At the r2SCAN+rVV10 level, Li6RbTe [P4/mmm] shows a cell volume of 246.2 Å³ and a number of formula units Z of 1.

At the PBE+U level, Ag2O10Sr2V3 [Fmm2] shows a cell volume V (68 atoms) of 892.2 Å³ and a volume per atom of 13.12 Å³.

At the r²SCAN level, LiMnNi2 [Fm-3m] shows a cell volume V of 182.7 Å³ and a number of atoms in the cell of 16.

At the r²SCAN level, NbSbTe3Zr11 [P1] shows a volume of the conventional unit cell of 363.0 Å³, a number of atoms in the cell of 16 and a volume per atom of 22.69 Å³.

At the GGA-PBEsol level, ScPtAu [I4mm] shows a volume of the unit cell of 103.4 Å³ and a number of formula units Z of 2.

At the vdW-DF-cx level, TiBr4 [P2/c] shows a volume of the unit cell of 290.3 Å³ and a number of atoms in the cell of 10.

According to r2SCAN+rVV10, Cl4NbOTl [C2] has a volume of the unit cell of 333.3 Å³ and a number of formula units Z of 2.

According to PET-OMAD-S (machine-learned potential), Be5Hf [P6/mmm] has a volume of the unit cell of 60.33 Å³, a number of formula units Z of 1 and a volume per atom of 10.05 Å³.

At the r2SCAN+U level, Co2Fe3MnO24P6 [R3] shows a unit cell volume (hexagonal axes, 108 atoms) of 1271 Å³ and a volume per atom of 11.77 Å³.

According to r²SCAN, CsKZrF6 [P312] has a volume of the unit cell of 208.4 Å³ and a number of atoms in the cell of 9.

According to rigid-ion Morse (force field), Fe2GeO5 [Cmcm] has a unit cell volume of 338.7 Å³ and a number of atoms in the cell of 32.

According to AM05, Ag3Au2Mg3 [P-62m] has a cell volume V (Z = 1) of 142.0 Å³.

According to r²SCAN, AsAu4P5 [Cm] has a volume of the conventional unit cell of 392.4 Å³, a number of formula units Z of 2 and a volume per atom of 19.62 Å³.

At the r2SCAN+rVV10 level, Rb3Pr2SmSe6 [C2/m] shows a volume of the unit cell (24 atoms) of 774.2 Å³ and a volume per atom of 32.26 Å³.

At the r²SCAN level, Hf4In2N3 [R-3m] shows a unit-cell volume (hexagonal axes) of 417.1 Å³, a number of formula units Z of 3 and a volume per atom of 15.45 Å³.

According to LDA, GeInSb2 [R-3m] has a cell volume (hexagonal axes, Z = 3) of 299.7 Å³.

According to HSE, Ag2GeMgSe4 [Ama2] has a unit cell volume (32 atoms) of 833.7 Å³ and a volume per atom of 26.05 Å³.

At the r2SCAN+rVV10 level, BiS3Sb [R3m] shows a unit cell volume (hexagonal axes) of 379.3 Å³, a number of formula units Z of 3 and a volume per atom of 25.29 Å³.

At the r²SCAN level, V3W4Mo [P4/mmm] shows a cell volume V (Z = 1) of 118.1 Å³.

According to PET-MAD-S 1.6 (machine-learned potential), CdCs2O6Se2 [R-3m] has a conventional cell volume (hexagonal axes, Z = 3) of 617.8 Å³.

At the HSEsol level, K2Li2S4Ti [Ibam] shows a conventional cell volume (Z = 4) of 808.6 Å³.

At the LDA level, CaZn5 [P6/mmm] shows a conventional cell volume of 95.39 Å³ and a number of atoms in the cell of 6.

At the revPBE+D3 level, delafossite CuAlO2 [R-3m] shows a unit cell volume (hexagonal axes) of 119.2 Å³ and a number of formula units Z of 3.

According to GGA-PBEsol, TaAlCo3Cu [R3m] has a cell volume (hexagonal axes, 18 atoms) of 218.7 Å³.

At the r²SCAN level, B2CaHfO6 [R-3] shows a unit cell volume (hexagonal axes) of 337.2 Å³, a number of atoms in the cell of 30 and a volume per atom of 11.24 Å³.

At the r2SCAN+D3(BJ) level, ScOBr [Imma] shows a unit cell volume (12 atoms) of 245.0 Å³.

According to optB88-vdW, GaInNa2S4 [I-4] has a cell volume (16 atoms) of 401.1 Å³.

According to rigid-ion Morse (force field), BaO6SrZr2 [Imm2] has a volume of the conventional unit cell (20 atoms) of 290.5 Å³ and a volume per atom of 14.53 Å³.

At the r²SCAN level, Cs3VTe4 [I-43m] shows a volume of the unit cell of 765.9 Å³, a number of formula units Z of 2 and a volume per atom of 47.87 Å³.

At the GGA-PBEsol level, Heusler HfPd2Sn shows a volume of the conventional unit cell of 277.3 Å³, a number of formula units Z of 4 and a volume per atom of 17.33 Å³.

At the SevenNet-l3i5+D3(BJ) (machine-learned potential) level, hafnium oxide [Pbca] shows a volume of the unit cell (Z = 8) of 276.5 Å³.

At the GGA-PBE level, K [Fm-3m] (remark: doubtful) shows a volume of the conventional unit cell of 295.1 Å³ and a number of atoms in the cell of 4.